crystal; theory; remark; result; expt.
Ca3SnO(110)/cubic CdS(110) interface; r²SCAN+rVV10 with HSE06 band edges; -; "hole barrier from the film into the substrate 2.57 eV; electron barrier from the substrate into the film 0.698 eV"; -
Fmmm Cs2P3(001) on P63mc AlN(10-10); r²SCAN+rVV10 with HSE06 band edges; -; "hole barrier from the film into the substrate 4.10 eV; electron barrier from the substrate into the film -0.156 eV"; -
KPrO2(10-14)/Si(110) interface; r²SCAN+rVV10 with HSE06 band edges; 4f levels left out; "hole barrier from the film into the substrate -1.91 eV; electron barrier from the substrate into the film 2.00 eV"; -
Bi2O2Te(103)/NaBr(100) interface; r²SCAN+rVV10 with HSE06 band edges; -; hole barrier from the film into the substrate 2.20 eV; -
cubic CdS(110)/CuAlTe2(110) interface; r²SCAN+rVV10 with dielectric-dependent hybrid r²SCAN band edges; -; hole barrier from the film into the substrate -1.73 eV; -
AlInP2(001) [zincblende (100)]/CuBr(100) interface, fit 2; HSE; this method missed its lab check; "hole barrier from the film into the substrate -0.27 eV; electron barrier from the substrate into the film -0.26 eV"; -
P63/mmc SrIn2P2(0001) on P63/m Ba4Ta2O9(0001); r²SCAN+rVV10 with HSE06 band edges; -; "hole barrier from the film into the substrate 2.64 eV; electron barrier from the substrate into the film -1.95 eV"; -
SiO2(001) [P41212]/NaN3(01-12) interface; r²SCAN+rVV10 with HSE06 band edges; -; "hole barrier from the film into the substrate -2.18 eV; electron barrier from the substrate into the film 0.14 eV"; -
AgInSe2(101)/AgGaTe2(101) interface, fit 2; r²SCAN+rVV10 with dielectric-dependent hybrid r²SCAN band edges; not checked against measurements; "hole barrier from the film into the substrate -0.61 eV; electron barrier from the substrate into the film -0.72 eV"; -
P-3m1 AgScSe2(10-10) on R-3m Sb2Te3(0001); r²SCAN+rVV10 with HSE06 band edges; -; "hole barrier from the film into the substrate -0.426 eV; electron barrier from the substrate into the film 0.713 eV"; -
ferroelectric orthorhombic HfO2(110)/Lu2O3(110) interface; r²SCAN+rVV10 with HSE06 band edges; -; "hole barrier from the film into the substrate 0.0609 eV; electron barrier from the substrate into the film 0.386 eV"; -
K2HgO2(001)/BaSrTi2O6(110) [perovskite (100)] interface; r²SCAN+rVV10 with HSE06 band edges; -; "hole barrier from the film into the substrate -0.930 eV; electron barrier from the substrate into the film -0.949 eV"; -
GeS(001)/Mg3Nb6O11(11-20) interface; r²SCAN+rVV10 with HSE06 band edges; -; "hole barrier from the film into the substrate -0.48 eV; electron barrier from the substrate into the film 0.03 eV"; -
BaCl2(001)/Si(100) interface, fit 2; r²SCAN+rVV10 with HSE06 band edges; -; "hole barrier from the film into the substrate -3.35 eV; electron barrier from the substrate into the film 1.78 eV"; -
Pnma LaYO3(100) on F-43m CdSe(110), fit 2; r²SCAN+rVV10 with HSE06 band edges; -; "hole barrier from the film into the substrate -1.39 eV; electron barrier from the substrate into the film 3.57 eV"; -
CuAlSe2(101)/AgGaS2(101) interface; r²SCAN+rVV10 with HSE06 band edges; -; "hole barrier from the film into the substrate 0.563 eV; electron barrier from the substrate into the film 0.602 eV"; -
R-3m La2GeI2(0001) on F-43m GaAs(111)B; r²SCAN+rVV10 with HSE06 band edges; -; "hole barrier from the film into the substrate -0.762 eV; electron barrier from the substrate into the film -1.43 eV"; -
HfS2(0001)/CdZnTe2(112) [zincblende (110)] interface; r²SCAN+rVV10 with HSE06 band edges; -; "hole barrier from the film into the substrate -1.32 eV; electron barrier from the substrate into the film -1.00 eV"; -
RuAs2(010)/La4Ti3O12(01-12) interface; r²SCAN+rVV10 with HSE06 band edges; -; "hole barrier from the film into the substrate 2.06 eV; electron barrier from the substrate into the film -1.44 eV"; -
Pa-3 PtP2(110) on P31c Si3N4(10-10); r²SCAN+rVV10 with HSE06 band edges; -; "hole barrier from the film into the substrate 1.28 eV; electron barrier from the substrate into the film -3.10 eV"; -
InAs(110)/cubic GaN(110) interface; r²SCAN+rVV10 with HSE06 band edges; -; "hole barrier from the film into the substrate 1.33 eV; electron barrier from the substrate into the film -1.38 eV"; -
P-6m2 InSe(0001) on C2/c SrAl4O7(100); r²SCAN+rVV10 with HSE06 band edges; -; "hole barrier from the film into the substrate 0.878 eV; electron barrier from the substrate into the film -3.61 eV"; -
InGaSb2(001) [zincblende (100)]/AlO2H(100) interface; r²SCAN+rVV10 with HSE06 band edges; -; "hole barrier from the film into the substrate 4.02 eV; electron barrier from the substrate into the film -3.72 eV"; -
CaMg2N2(10-11)/SrAgP(10-12) interface; r²SCAN+rVV10 with HSE06 band edges; -; "hole barrier from the film into the substrate -1.40 eV; electron barrier from the substrate into the film 0.96 eV"; -
WS2(0001)/PbSe(111) interface; r²SCAN+rVV10 with HSE06 band edges; -; hole barrier from the film into the substrate -1.08 eV; -
ZnO(10-10)/cubic HfO2(111) interface; r²SCAN+rVV10 with HSE06 band edges; -; "hole barrier from the film into the substrate 0.34 eV; electron barrier from the substrate into the film -2.58 eV"; the interface of ZnO with HfO2: conduction band offset = 2.29 eV (HfO2's edge is the higher)
PbTe(111)/YSF(0001) interface; r²SCAN+rVV10 with HSE06 band edges; -; "hole barrier from the film into the substrate 1.62 eV; electron barrier from the substrate into the film -1.52 eV"; -
ZnSnP2(110)/InGaP2(112) [zincblende (110)] interface, fit 3; r²SCAN+rVV10 with dielectric-dependent hybrid r²SCAN band edges; not checked against measurements; "hole barrier from the film into the substrate 0.08 eV; electron barrier from the substrate into the film -0.04 eV"; -
cubic LaAlO3(100)/SnO(001) interface; r²SCAN+rVV10 with HSE06 band edges; -; "hole barrier from the film into the substrate -3.23 eV; electron barrier from the substrate into the film 1.40 eV"; -
NaI(100)/Te(10-10) interface; r²SCAN+rVV10 with HSE06 band edges; -; "hole barrier from the film into the substrate -1.48 eV; electron barrier from the substrate into the film 2.57 eV"; -
As2Se3(010)/SrGa2Te4(010) interface; r²SCAN+rVV10 with HSE06 band edges; -; "hole barrier from the film into the substrate -1.22 eV; electron barrier from the substrate into the film -0.10 eV"; -
BaSnF6(10-10)/hexagonal CdSe(11-20) interface; r²SCAN+rVV10 with HSE06 band edges; -; "hole barrier from the film into the substrate -5.34 eV; electron barrier from the substrate into the film 0.953 eV"; -